Calculated properties

ordered Ga$_{0.25}$Al$_{1.75}$O$_3$ (space group #148), at T = 600 K by DFT-r2SCAN => third-order anharmonic force in classically sampled thermal configurations as a percent of the harmonic force 15, 100 × τ$_{4ph}$⁻¹/τ$_{total}$⁻¹ for heat-carrying modes 5
Mg2Ge3O8 (space group C2/m), at 300 K by DFT-r2SCAN => third-order anharmonic force in classically sampled thermal configurations as a percent of the harmonic force 13, 100 × τ$_{4ph}$⁻¹/τ$_{total}$⁻¹ for heat-carrying modes 2, off-diagonal contribution to lattice thermal conductivity in percent 3
strontium copper oxide (SrCu$_3$O$_4$) (space group #65), at T = 600 K by DFT-r2SCAN => third-order anharmonic force in classically sampled thermal configurations as a percent of the harmonic force 28, 100 × τ$_{4ph}$⁻¹/τ$_{total}$⁻¹ for heat-carrying modes 16, off-diagonal contribution to lattice thermal conductivity in percent 16
thulium uranium oxide (Tm$_6$UO$_{12}$) (space group #148), at T = 300 K by DFT-r2SCAN => third-order anharmonic force in classically sampled thermal configurations as a percent of the harmonic force 14, 100 × τ$_{4ph}$⁻¹/τ$_{total}$⁻¹ for heat-carrying modes 14, off-diagonal contribution to lattice thermal conductivity in percent 8